B3NbRu (#63), wavelength: 450, thickness: 10
functional: DFT-PBEsol
reflectance at 450 nm: 55 %
plasmonic figure of merit −ε′/ε″ at 450 nm: 0.00
CIE L*: 80
a*: 1
CIE b*: 2
chroma C*: 2